Calculated properties

formula; space group; case; functional; remark; result
N2 Si1; Pa-3; P atom occupying a N lattice site; r²SCAN with HSE06 band edges; further charges may be stable; "unpaired electron number in the q = +2 state 2; unpaired electron number in the q = +1 state 1; unpaired electron number in the q = 0 state 0.00"
Ge2 Mg3 Ni2; Pbcm; -; r2SCAN; -; "partial DOS of Ni 3d states at EF per eV and Ni atom 0.31; partial DOS of Ge 4s states at EF per eV and Ge atom 0.035; partial DOS of Ge 4p states at EF per eV and Ge atom 0.32"
Ba6 Br5 Ga1; C2/m; -; r²SCAN+rVV10; -; "Re εr at 633 nm wavelength -0.34; imaginary part of the dielectric function at 633 nm 5.2"
moly disulfide (MoS2); P-6m2; -; r²SCAN + SOC; -; intrinsic Seebeck coefficient at 900 K -109 μV/K
cubic Dy2O3(110)/cubic CdS(110) interface; -; -; r²SCAN+rVV10 with HSE06 band edges; 4f levels left out; "ΔEv (Dy2O3 relative to CdS) -0.878 eV; ΔEc (Dy2O3 relative to CdS) 2.50 eV"
NiCr2V3(PO4)6; P1; -; HSE06; -; "largest sphere-integrated Cr moment magnitude 2.55 μB; largest sphere-integrated Ni moment magnitude 1.73 μB; largest sphere-integrated V moment magnitude 1.49 μB"
Ag2InGa6; C2/m; -; r2SCAN; -; "average Bader charge of Ag -0.33 e; average Bader charge of In 0.31 e; average Bader charge of Ga 0.06 e"
Ba3 Bi4 Zn3; Pnma; -; r2SCAN; -; cell volume per atom 33 Å3/atom